PBEsol+DMFT run on Hf6MnAs2 in P-62m finished: electronic specific heat coefficient = 32.031 mJ/(mol K²)
PBEsol+DMFT run on CrAs2 in Cmc21, (010) surface, 11.3 Å film finished: electronic specific heat coefficient = 7.530 mJ/(mol K²)
r²SCAN run on RhAu2Zn5 in #139 finished: energy above hull (E_hull) = 34 meV/atom, cohesive energy of the solid = 2.73 eV atom⁻¹, N(E_F) = 0.25 per eV per atom, Sommerfeld constant without mass enhancement = 4.64 mJ/(mol K²), ρ_calc = 11.7 g cm⁻³, formation energy per atom including spin-orbit coupling = -0.281 eV atom⁻¹
r²SCAN run on Mn2FePt9 in #123 finished: energy above hull (E_hull) = 0.0 meV/atom, cohesive energy of the solid = 5.64 eV atom⁻¹, N(E_F) = 0.67 per eV per atom, Sommerfeld constant without mass enhancement = 19.0 mJ/(mol K²), ρ_calc = 17.89 g cm⁻³, formation energy per atom including spin-orbit coupling = -0.429 eV atom⁻¹
r²SCAN run on LaAc3N4 in #65 finished: energy above hull (E_hull) = 19 meV/atom, cohesive energy of the solid = 5.54 eV atom⁻¹, N(E_F) = 0.03 per eV per atom, Sommerfeld constant without mass enhancement = 0.56 mJ/(mol K²), ρ_calc = 8.85 g cm⁻³, formation energy per atom including spin-orbit coupling = -1.333 eV atom⁻¹
r2SCAN+U run on Gd2W2O7 in #88 finished: isochoric heat capacity C_V at T = 50 K = 43 J/(mol K), isochoric heat capacity C_V at T = 100 K = 99 J/(mol K), isochoric heat capacity C_V at T = 200 K = 177 J/(mol K), isochoric heat capacity C_V at T = 298 K = 218 J/(mol K), isochoric heat capacity C_V at T = 600 K = 257 J/(mol K), isochoric heat capacity C_V at T = 1000 K = 267 J/(mol K)
r²SCAN run on Ca2MnIr4Ge3 in #115 finished: energy above hull (E_hull) = 5 meV/atom, cohesive energy of the solid = 5.44 eV atom⁻¹, N(E_F) = 0.33 per eV per atom, Sommerfeld constant without mass enhancement = 7.7 mJ/(mol K²), ρ_calc = 10.41 g cm⁻³, formation energy per atom including spin-orbit coupling = -0.662 eV atom⁻¹
r²SCAN run on TiVCAs in #186 finished: energy above hull (E_hull) = 0.0 meV/atom, cohesive energy of the solid = 5.80 eV atom⁻¹, N(E_F) = 0.20 per eV per atom, Sommerfeld constant without mass enhancement = 1.92 mJ/(mol K²), ρ_calc = 6.19 g cm⁻³
PBEsol+DMFT run on TiRh4Al3 in P4/mmm finished: electronic specific heat coefficient = 11.272 mJ/(mol K²)
r²SCAN run on Mg2Pt4Al3 in #64 finished: energy above hull (E_hull) = 69 meV/atom, cohesive energy of the solid = 5.06 eV atom⁻¹, N(E_F) = 0.32 per eV per atom, Sommerfeld constant without mass enhancement = 6.75 mJ/(mol K²), ρ_calc = 10.28 g cm⁻³, formation energy per atom including spin-orbit coupling = -0.924 eV atom⁻¹
r2SCAN+rVV10 run on CsRb2Bi in #225 finished: vibrational entropy S_vib at T = 50 K = 76.4 J/(mol K), vibrational entropy S_vib at T = 100 K = 138.0 J/(mol K), vibrational entropy S_vib at T = 200 K = 204.8 J/(mol K), vibrational entropy S_vib at T = 298 K = 244.4 J/(mol K), vibrational entropy S_vib at T = 600 K = 313.6 J/(mol K), vibrational entropy S_vib at T = 1000 K = 364.8 J/(mol K)
r²SCAN run on La4Ni2C5 in #25 finished: energy above hull (E_hull) = 51 meV/atom, cohesive energy of the solid = 6.00 eV atom⁻¹, N(E_F) = 0.46 per eV per atom, Sommerfeld constant without mass enhancement = 11.8 mJ/(mol K²), ρ_calc = 6.52 g cm⁻³
r²SCAN run on Sr3WO6 in R-3 finished: isochoric heat capacity C_V at T = 50 K = 39 J/(mol K), isochoric heat capacity C_V at T = 100 K = 96 J/(mol K), isochoric heat capacity C_V at T = 200 K = 167 J/(mol K), isochoric heat capacity C_V at T = 298 K = 202 J/(mol K), isochoric heat capacity C_V at T = 600 K = 235 J/(mol K), isochoric heat capacity C_V at T = 1000 K = 244 J/(mol K)
r²SCAN run on HoRh6Ge4 in #187 finished: energy above hull (E_hull) = 0.0 meV/atom, N(E_F) = 0.35 per eV per atom, Sommerfeld constant without mass enhancement = 8.9 mJ/(mol K²), ρ_calc = 10.58 g cm⁻³
r²SCAN run on Rh4Pt3 in #44 finished: energy above hull (E_hull) = 11 meV/atom, cohesive energy of the solid = 5.56 eV atom⁻¹, N(E_F) = 1.49 per eV per atom, Sommerfeld constant without mass enhancement = 24.57 mJ/(mol K²), ρ_calc = 16.42 g cm⁻³, formation energy per atom including spin-orbit coupling = -0.020 eV atom⁻¹
r2SCAN+rVV10 run on CsRb2HfBr8 in P2/m finished: energy above hull (E_hull) = 44 meV/atom, cohesive energy of the solid = 3.47 eV atom⁻¹, N(E_F) = 0.05 per eV per atom, Sommerfeld constant without mass enhancement = 1.3 mJ/(mol K²), ρ_calc = 4.54 g cm⁻³, formation energy per atom including spin-orbit coupling = -1.716 eV atom⁻¹
r²SCAN run on Ti8C3Sb2N3 in #164 finished: energy above hull (E_hull) = 92 meV/atom, cohesive energy of the solid = 6.17 eV atom⁻¹, N(E_F) = 0.52 per eV per atom, Sommerfeld constant without mass enhancement = 19.5 mJ/(mol K²), ρ_calc = 6.02 g cm⁻³, formation energy per atom including spin-orbit coupling = -1.180 eV atom⁻¹
r²SCAN run on Al2SiSe in #122 finished: lowest optical phonon frequency at Γ (imaginary shown as negative) = 103.1 cm-1, linear CTE α_avg (300 K) = 4.894 10⁻⁶/K, Grüneisen coefficient at a temperature of 300 K = 0.628, C_p at 300 K = 86.96 J/(mol K), entropy at 298.15 K = 105.00 J/(mol K)
r2SCAN+rVV10 run on a-B35C65 (2.583 g/cm3) (remark: a learned potential made the glass) finished: vibrational entropy at 300 K = 0.707 k_B per atom, vibrational zero-point energy = 146 meV/atom
PBEsol, harmonic run on Zr4Pt2N in Fd-3m, element: Pt finished: edge ratio ν_high/ν_low of the lowest-frequency vibrational band gap calculated with PBEsol (1 if no gap opens) = 1.68, E_ZPE from PBEsol phonons = 35.3 meV/atom, vibrational contribution to the entropy at T = 298 K from DFT-PBEsol = 231.0 J/(mol K), normalized first moment of the Pt partial phonon DOS (PBEsol) = 94 cm-1, PBEsol average force constant of platinum = 118 N/m, single-axis r.m.s. vibration amplitude of platinum at 0 K calculated with the PBEsol functional = 0.03379 Å
PBEsol+DMFT run on FeIr3 in P63/mmc (remark: not the ground state) finished: electronic specific heat coefficient = 24.488 mJ/(mol K²)
r²SCAN run on B2 AuZn in #221 finished: isochoric heat capacity C_V at T = 50 K = 28.0 J/(mol K), isochoric heat capacity C_V at T = 100 K = 41.4 J/(mol K), isochoric heat capacity C_V at T = 200 K = 47.4 J/(mol K), isochoric heat capacity C_V at T = 298 K = 48.8 J/(mol K), isochoric heat capacity C_V at T = 600 K = 49.6 J/(mol K), isochoric heat capacity C_V at T = 1000 K = 49.8 J/(mol K); vs lab value: heat capacity 52.6 J/(mol K) (298 K)
PBEsol+DMFT run on Rb2PdPtO4 in #38, +1.2% biaxial strain in the (100) plane finished: electronic specific heat coefficient = 31.032 mJ/(mol K²)
r²SCAN run on MnPd5Ga in P4/mmm finished: energy above hull (E_hull) = 67 meV/atom, cohesive energy of the solid = 4.22 eV atom⁻¹, N(E_F) = 0.44 per eV per atom, Sommerfeld constant without mass enhancement = 7.28 mJ/(mol K²), ρ_calc = 10.02 g cm⁻³
r²SCAN run on SrMg2O3 in #71 finished: isochoric heat capacity C_V at T = 50 K = 13.8 J/(mol K), isochoric heat capacity C_V at T = 100 K = 42.6 J/(mol K), isochoric heat capacity C_V at T = 200 K = 91.8 J/(mol K), isochoric heat capacity C_V at T = 298 K = 117.0 J/(mol K), isochoric heat capacity C_V at T = 600 K = 139.8 J/(mol K), isochoric heat capacity C_V at T = 1000 K = 145.8 J/(mol K)
r2SCAN, harmonic run on Y6O6(CN2)2Te in #164 finished: r2SCAN first phonon gap ω_top/ω_bottom (no gap = 1) = 1.12, zero-point energy E_ZP from r2SCAN phonons = 75.1 meV/atom, vibrational entropy S_vib at 298 K (r2SCAN) = 386 J/(mol K)
r²SCAN run on ordered W0.8Mo0.2 in #87 finished: energy above hull (E_hull) = 3 meV/atom, cohesive energy of the solid = 7.50 eV atom⁻¹, N(E_F) = 0.41 per eV per atom, Sommerfeld constant without mass enhancement = 0.96 mJ/(mol K²), ρ_calc = 17.41 g cm⁻³, formation energy per atom including spin-orbit coupling = 0.006 eV atom⁻¹
r²SCAN run on ScInGe in #63 finished: energy above hull (E_hull) = 133 meV/atom, cohesive energy of the solid = 3.90 eV atom⁻¹, N(E_F) = 0.33 per eV per atom, Sommerfeld constant without mass enhancement = 2.31 mJ/(mol K²), ρ_calc = 6.18 g cm⁻³
r²SCAN run on DyNi9In2 in P4/mbm finished: energy above hull (E_hull) = 8 meV/atom, N(E_F) = 0.77 per eV per atom, Sommerfeld constant without mass enhancement = 21.7 mJ/(mol K²), ρ_calc = 9.54 g cm⁻³, μ_net without 4f moments = 0.00 μB per formula unit
PBEsol+DMFT run on Nb2W3Pt in Cmmm finished: electronic specific heat coefficient = 15.420 mJ/(mol K²)
r2SCAN+U run on Li2CoCr2O6 in C2/m finished: energy above hull (E_hull) = 75 meV/atom, N(E_F) = 0.22 per eV per atom, Sommerfeld constant without mass enhancement = 5.7 mJ/(mol K²), ρ_calc = 4.45 g cm⁻³
r²SCAN run on Fe2NiB in Pnma finished: energy above hull (E_hull) = 72 meV/atom, cohesive energy of the solid = 5.19 eV atom⁻¹, N(E_F) = 0.50 per eV per atom, Sommerfeld constant without mass enhancement = 4.68 mJ/(mol K²), ρ_calc = 7.70 g cm⁻³